According to r2SCAN+rVV10, CsBr2Cl in P2/m has a mass per unit volume of 3.75 g/cm3, an energy relative to competing phases of 37 meV atom⁻¹ and a cohesive energy Ec of 2.45 eV per atom.